Computed values

benitoite-type KCaP3O9 by r2SCAN => refractive indices for light polarised (across c) 1.515, refractive indices for light polarised (along c) 1.515
KSmP2S6 [P2_1] by r2SCAN => refractive indices for light polarised (at θ = 6° from z and φ = 180° from x) 2.112, refractive indices for light polarised (along b) 2.187, refractive indices for light polarised (at θ = 84° from z and φ = 0° from x) 2.204
Sr3GeS4 [Pmn2_1] by r2SCAN => refractive indices for light polarised (along a) 2.338, refractive indices for light polarised (along b) 2.251, refractive indices for light polarised (along c) 2.255
Li8TaNb7O24 [R3] by r2SCAN => refractive indices for light polarised (across c) 2.224, refractive indices for light polarised (along c) 2.177